First-principles data

tetragonal CrRhNi₆ (P4/mmm) by PBEsol → conventional cell volume 87.30 Å³, number of atoms in the cell 8
orthorhombic Ba₄Au₂In (Cmmm) by r2SCAN → conventional cell volume (Z = 2) 539.7 Å³
trigonal PtSTe (P3m1) by PET-MAD-S 1.6 (machine-learned potential) (remark: doubtful: it relaxed to a cell whose proportions differ from the given one's by over 8%) → conventional cell volume (Z = 1) 67.71 Å³, volume per atom 22.57 Å³
tetragonal Hg₂SnS₂Te (I4/mmm) by PET-MAD-S 1.6 (machine-learned potential) → conventional cell volume 303.6 Å³, number of formula units Z 2
cubic BaSrRu₂O₆ (Fm3̄m) by PBEsol → conventional cell volume (40 atoms) 490.8 Å³
triclinic In₃Ga₃NP₄As (P1) by PBEsol → conventional cell volume (Z = 1) 254.0 Å³, volume per atom 21.16 Å³
Zn2Si2PSb3 (C2) by HSE06 → conventional cell volume 402.8 Å³, number of formula units Z 2, volume per atom 25.17 Å³
orthorhombic Ti₃W₃Si₄ (Amm2) by PBEsol → conventional cell volume (Z = 2) 286.5 Å³, volume per atom 14.33 Å³